Compound  Space group  Case  Theory  Remark  Result
silver platinum fluoride Ag2PtF6  R-3  electrons as charge carriers  HSE06 + SOC  -  Seebeck coefficient at 600 K (doping 1e+18 per cm³) -820 μV/K; Seebeck coefficient at 600 K (doping 1e+19 per cm³) -622 μV/K; Seebeck coefficient at 600 K (doping 1e+20 per cm³) -423 μV/K; Seebeck coefficient at 600 K (doping 1e+21 per cm³) -224 μV/K
gadolinium tantalum oxide Gd3TaO7  Cmcm  -  DFT (r2SCAN)  -  energy of formation -3.62 eV per atom
strontium platinum nickel germanide Sr2PtNi3Ge4  C222  Zn replacing Ni (4-fold site), site fraction 1/9  DFT (r2SCAN)  -  substitution energy 0.08 eV
Sc2HfPd intermetallic  P4/mmm  -  DFT (r2SCAN)  -  unscreened plasma energy of free electrons 3.37 eV; least unscreened plasma energy over polarisations 2.20 eV; lowest plasmon 13.07 eV; plasmonic quality −ε1/ε2 at 633 nm 0.60; sunlight absorbed by an opaque piece 39 %; daylight through a 10 nm film 34 %
amorphous Si50Ca40P10 oxide  -  -  r2SCAN+rVV10  a learned potential made the glass  Cahill-Pohl minimum thermal conductivity at 300 K 1.0 W/(m K); Cahill-Pohl minimum thermal conductivity at high temperature 1.2 W/(m K); longitudinal speed of sound 5.71 km/s; transverse speed of sound 3.20 km/s
CdCu2GeSe3Te  Cm  -  PET-OMat-S (machine-learned potential)  -  volume 25.2 Å³ per atom
Hf3N4  Fd-3m  at 600 K  DFT (r2SCAN)  -  frequency below which heat is carried in 100 nm grains (50%) 84 cm-1; frequency below which heat is carried in 100 nm grains (90%) 302 cm-1
bixbyite indium oxide  -  Al–Mo defect pair (Al_In–Mo_In)  PBE0  -  transition level above valence band (+3/+2) 2.05 eV; transition level above valence band (+2/+1) 2.80 eV
Sn5SbTe4  I4/mmm  -  r2SCAN+rVV10  -  plasma frequency 3.05 eV; rms Fermi velocity 6.49 ×10⁵ m/s; resistivity times mean free path 36.7 ×10⁻¹⁶ Ω m²; lowest plasma frequency 2.46 eV; highest plasma frequency 3.31 eV; resistivity times mean free path along best axis 30.9 ×10⁻¹⁶ Ω m²
Mg2TiTa2N6  C2/m  -  DFT (r2SCAN)  -  electron density of states mass 0.67 m_e; effective density of conduction states at 300 K 1.4e+19 per cm³; distance to the next conduction band 1.23 eV; hole mass 0.51 m_e; hole density of states mass 1.3 m_e; effective density of valence states at 300 K 3.7e+19 per cm³
titanium palladium nickel germanide TiPd2NiGe2  P-4m2  -  DFT (PBEsol)  -  energy of formation -0.37 eV per atom
AlW3O8  P-1  -  r2SCAN+U shifted to the HSE06 gap  -  refractive index at long wavelengths 2.60; electronic permittivity 6.75; refractive index at 589 nm 2.79; birefringence at long wavelengths 0.251; birefringence at 589 nm 0.637; onset of direct absorption at 1 per μm 1.19 eV
(001)-oriented NiCaP2O7 surface  P-1  terminated by a half layer of O over a half layer of O and Ca  r2SCAN+U  -  filled surface states above valence top 0.78 eV; tensile surface stress averaged over directions 0.9 N/m
hafnium niobium aluminum carbide HfNbAlC  P-3m1  -  DFT (r2SCAN)  -  volume 15.5 Å³ per atom
AgAl2S3I  Cm  -  MACE-MPA-0+D3(BJ) (machine-learned potential)  -  lowest optical phonon at the zone centre (negative if imaginary) 27.91 cm⁻¹
cesium platinum fluoride CsPtF6  R-3m  -1% uniaxial deformation along [1-100]  DFT (PBEsol)  -  volume 18.0 Å³ per atom
hafnium titanate  P21212  electrons as charge carriers  HSE06 + SOC  -  highest power factor over relaxation time (300 K) 13 ×10¹⁰ W/(m K² s); highest power factor over relaxation time (600 K) 22 ×10¹⁰ W/(m K² s); highest power factor over relaxation time (900 K) 26 ×10¹⁰ W/(m K² s)
HfCdGa2 intermetallic  C2/m  -  hybrid DFT (HSE06)  -  theoretical band gap 0.00 eV
Y2MoO6 (100)/Cu2ZnSnS4 (100) stack  -  -  r2SCAN+rVV10  -  work of separation 1.16 J/m²; shortest distance across 1.93 Å; interface dipole -0.351 eV
protactinium rhodium antimonide Pa3Rh3Sb4  I-43d  -  DFT (r2SCAN)  -  theoretical least direct gap with spin-orbit coupling 0.55 eV
calcium gold oxide Ca2Au2O3  Pmm2  -  DFT (r2SCAN)  -  net moment 0.00 μB per atom
amorphous Al2SiO5  -  Co on Al's site, mean over sites, Fermi level at the valence band's top, against fcc Co and fcc Al  DFT (r2SCAN)  the same calculation in HSE06 failed its lab check; a learned potential made the glass  formation energy (charge +1) 5.48 eV; formation energy (charge 0) 5.62 eV; formation energy (charge -1) 7.77 eV; formation energy (charge -2) 12.62 eV
Pd6AuIn2 intermetallic  C2/m  -  DFT (r2SCAN)  elastically unstable  elastic constant (C44) 18.2 GPa; elastic constant (C55) 31.4 GPa; elastic constant (C66) 36.6 GPa; elastic constant (C15) -24.3 GPa; elastic constant (C25) 43.8 GPa; elastic constant (C35) -9.2 GPa
titanium iridium nickel germanide TiIrNiGe  I-4m2  -  AM05  doubtful: it includes the strain energy of another functional's geometry  energy of formation -0.59 eV per atom